crystal  space group  system  theory  lattice thermal conductivity (a) [W/(m K)]  lattice thermal conductivity (b) [W/(m K)]  lattice thermal conductivity (c) [W/(m K)]
Lu15ScO24  C2  300 K  r²SCAN  10  11  11